{"compound": "BaCe₂CoS₅", "space_group": "I4/mcm", "system": "absolute temperature 300 K", "method": "r²SCAN", "frequency ω at which the normalized cumulative κ_L reaches 50% [cm^-1]": 39, "frequency ω at which the normalized cumulative κ_L reaches 90% [cm^-1]": 135}
{"compound": "Ba₂NiZrS₅", "space_group": "Cmc2₁", "system": "absolute temperature 600 K", "method": "r²SCAN+rVV10", "frequency ω at which the normalized cumulative κ_L reaches 50% [cm^-1]": 41, "frequency ω at which the normalized cumulative κ_L reaches 90% [cm^-1]": 106}
{"compound": "braunite Mn₇SiO₁₂", "system": "absolute temperature 300 K", "method": "r²SCAN+U", "frequency ω at which the normalized cumulative κ_L reaches 50% [cm^-1]": 53, "frequency ω at which the normalized cumulative κ_L reaches 90% [cm^-1]": 197}
{"compound": "SrLaCoO₄", "space_group": "Cmcm", "system": "absolute temperature 300 K", "method": "r²SCAN+U", "frequency ω at which the normalized cumulative κ_L reaches 50% [cm^-1]": 71, "frequency ω at which the normalized cumulative κ_L reaches 90% [cm^-1]": 291}
{"compound": "La₃AgSnS₇", "space_group": "P6₃", "system": "absolute temperature 300 K", "method": "r²SCAN", "frequency ω at which the normalized cumulative κ_L reaches 50% [cm^-1]": 37, "frequency ω at which the normalized cumulative κ_L reaches 90% [cm^-1]": 74}
{"compound": "GeIrS", "space_group": "P2₁/c", "system": "absolute temperature 300 K", "method": "r²SCAN", "frequency ω at which the normalized cumulative κ_L reaches 50% [cm^-1]": 70, "frequency ω at which the normalized cumulative κ_L reaches 90% [cm^-1]": 117}
{"compound": "YMoB₄", "space_group": "Pbam", "system": "absolute temperature 300 K", "method": "r²SCAN", "frequency ω at which the normalized cumulative κ_L reaches 50% [cm^-1]": 110, "frequency ω at which the normalized cumulative κ_L reaches 90% [cm^-1]": 164}
{"compound": "ZnAl₂TeSe₃", "space_group": "P1", "system": "absolute temperature 600 K", "method": "r²SCAN+rVV10", "frequency ω at which the normalized cumulative κ_L reaches 50% [cm^-1]": 40, "frequency ω at which the normalized cumulative κ_L reaches 90% [cm^-1]": 76}
{"compound": "YAgOTe", "space_group": "P4/nmm", "system": "at 300 K", "method": "r²SCAN", "frequency ω at which the normalized cumulative κ_L reaches 50% [cm^-1]": 120, "frequency ω at which the normalized cumulative κ_L reaches 90% [cm^-1]": 413}
{"compound": "CuGaRhO₄", "space_group": "P4₁22", "system": "absolute temperature 600 K", "method": "r²SCAN", "frequency ω at which the normalized cumulative κ_L reaches 50% [cm^-1]": 50, "frequency ω at which the normalized cumulative κ_L reaches 90% [cm^-1]": 170}
{"compound": "β-Mn₃Al₉Si", "system": "absolute temperature 300 K", "method": "r²SCAN", "frequency ω at which the normalized cumulative κ_L reaches 50% [cm^-1]": 96, "frequency ω at which the normalized cumulative κ_L reaches 90% [cm^-1]": 227}
{"compound": "Sr₆BiAl(BO₃)₆", "space_group": "R-3", "system": "absolute temperature 600 K", "method": "r²SCAN", "frequency ω at which the normalized cumulative κ_L reaches 50% [cm^-1]": 51, "frequency ω at which the normalized cumulative κ_L reaches 90% [cm^-1]": 195}